Q: What does MS-PBEl give for HfCrSi2C4 (space group P3m1)?
A: The volume of the conventional unit cell (8 atoms) is 95.87 Å³.

Q: What does PET-OMAD-S (machine-learned potential) give for Sn2In2Au (space group I4/mmm)?
A: The volume of the conventional unit cell is 238.9 Å³ and the number of atoms in the cell is 10.

Q: What does Stillinger-Weber (force field) give for Cd3S2Te (space group I-4m2)?
A: The volume of the conventional unit cell is 331.3 Å³ and the number of atoms in the cell is 12.

Task: estimate the SevenNet-l3i5 (machine-learned potential) result for NiPd3Si8 (space group Cmmm).
Answer: volume of the conventional unit cell 372.6 Å³ and number of formula units Z 2